Calculated properties

formula & space group & case & theory & remark & result \\
\hline
lead metastannate & R-3, No. 148 & - & HSE06+D3 & with spin-orbit coupling & energy above the convex hull of competing phases 32 meV atom⁻¹ \\
Sr$_{5}$Nb$_{4}$O$_{15}$ & P-3c1, No. 165 & - & r2SCAN meta-GGA & - & average phonon frequency of the Sr atoms 130 cm⁻¹; average phonon frequency of the Nb atoms 259 cm⁻¹; average phonon frequency of the O atoms 405 cm⁻¹ \\
ScInGa$_{2}$ & P4/mmm, No. 123 & - & r2SCAN meta-GGA & - & calculated energy band gap 0.0 eV \\
La$_{2}$PtGe$_{2}$ & C2/m, No. 12 & - & r2SCAN meta-GGA & - & La 5d orbital occupancy per atom 2.0; lanthanum 5d band centre (filled states only, Fermi level at zero) -2.54 eV; La 4f orbital occupancy per atom 0.2; lanthanum 4f band centre (filled states only, Fermi level at zero) -1.92 eV; Pt 5d orbital occupancy per atom 8.9; platinum 5d band centre (filled states only, Fermi level at zero) -3.69 eV \\
Cu$_{3}$PSe$_{4}$(010) [Pmn2$_{1}$] on YOF(0001) [R-3m] & - & - & r2SCAN+rVV10 with HSE06 band edges & - & barrier height for holes going from Cu$_{3}$PSe$_{4}$ to YOF 2.04 eV; barrier height for electrons going from YOF to Cu$_{3}$PSe$_{4}$ -3.55 eV \\
NaBaUO$_{4}$ & I4mm, No. 107 & - & HSE06 hybrid DFT & - & calculated energy band gap 3.6 eV \\
Y$_{3}$CuGeS$_{7}$ & P6$_{3}$, No. 173 & Mg$_{Cu}$ defect & r2SCAN with HSE06 band edges & - & (-1/+1) transition level above the valence band 2.48 eV; (-1/+1) transition level below the conduction band 0.38 eV \\
CsRbAgP & Ama2, No. 40 & - & r2SCAN+rVV10 shifted to the HSE06 gap & - & refractive index extrapolated to infinite wavelength 2.52; ion-clamped dielectric constant 6.34; refractive index at a wavelength of 589 nm 3.12; long-wavelength Δn 0.338; birefringence value (Δn) at λ = 589 nm 0.774; optical absorption edge at 1 μm⁻¹ (direct transitions only) 2.06 eV \\